Formula & Space group & System & Theory & Maximum S²σ/τ at 300 K [×10¹⁰ W/(m K² s)] & Maximum S²σ/τ at 600 K [×10¹⁰ W/(m K² s)] & Maximum S²σ/τ at 900 K [×10¹⁰ W/(m K² s)] \\
\hline
ZrPdSr$_{2}$O$_{6}$ & P2$_{1}$/c & holes in the valence band & HSE06 with spin–orbit coupling & 21 & 38 & 43 \\
W$_{2}$Ba$_{3}$O$_{9}$ & R$\bar{3}$m & conduction electrons & r2SCAN with spin–orbit coupling & 4.7 & 12 & 22 \\
O3-NaRhO2 & R-3m & electrons & HSE06 with spin–orbit coupling & 24 & 63 & 93 \\
Cu$_{2}$SiO$_{3}$ & Imm2 & conduction electrons & HSE06 with spin–orbit coupling & 3.2 & 8.7 & 16 \\